{"formula": "gallium chromium selenide (Ga2CrSe4)", "sg": "No. 82", "xc": "GGA-PBE", "magnetic moment [μ_B/atom]": 0.00}
{"formula": "RbLiO", "sg": "Pnma", "xc": "HSE", "magnetic moment [μ_B/atom]": 0.00}